With r2SCAN+U, we obtain for Fr6NiSi2O8 (space group P-1) a hole mass (at 15° from [1−1−1]) of 16 m_e and a hole mass (at 12° from [110]) of 39 m_e. With r²SCAN, we obtain for Cr3Ge on AlSb(110) an interface energy of 1.66 J/m². Calculations on Li2Tl2GeTe4 (space group Fmm2) with r2SCAN+rVV10 yield a hole mass (along b) of 0.24 m_e, a hole mass (along a) of 0.79 m_e and a hole mass (along c) of 2.3 m_e. With r2SCAN+rVV10 with HSE06 band edges, we obtain for trigonal HfS2 (0001) on a TiO2 (101) [I41/amd] substrate a valence offset (film less substrate) of 1.61 eV and a conduction offset (film less substrate) of -0.13 eV. With HSE06, on the structure from r2SCAN+U, we obtain for NiMnIn2O6 (space group P21/c) an electronic permittivity in HSE06 of 5.72. Calculations on CoB2O4 (space group C2/c) with r2SCAN+U and HSE06 yield a highest polar longitudinal frequency of 1255 cm-1. Calculations on the barium scandium gallium selenide Ba2ScGaSe5 (space group Cmc21) (at T = 300 K) with r2SCAN+rVV10 yield a lattice thermal conductivity (a) of 3.5 W/(m K), a lattice thermal conductivity (b) of 0.98 W/(m K) and a lattice thermal conductivity (c) of 1.4 W/(m K). Calculations on WSi3C4 (space group Amm2) (under biaxial strain of -3% in the (001) plane) with MGGAC yield a density of states within about 0.2 eV of the Fermi level of 0.188 states/eV per atom. Calculations on LaWBO6 (space group P21) with r²SCAN yield a hole Frohlich coupling of 6.27 and a mean longitudinal polar phonon of 51 meV. Calculations on AgGeTeO6 (space group C2/c) with r²SCAN yield an isochoric specific heat at 298 K of 0.404 J/(g K). Calculations on the strontium cobalt bismuth oxide Sr2CoBiO6 (space group I4/m) with LDA yield a density of states within about 0.2 eV of the Fermi level of 0.604 states/eV per atom, a spin polarisation near the Fermi level of -60.28 % and a largest spin moment on one atom of 0.879 μB. Calculations on ZrAu intermetallic (space group P4/nmm) with r²SCAN yield a mean interband ε2 from 800 to 2500 nm of 21.